DFT results

crystal, symmetry, theory, electron eff. mass (ab plane) [mₑ], electron effective mass along [001] [mₑ]
HgCdTe2, No. 122, r2SCAN+rVV10, 0.041, 0.041
Rb3Ru2Cl9, No. 194, r2SCAN+rVV10, 4.8, 38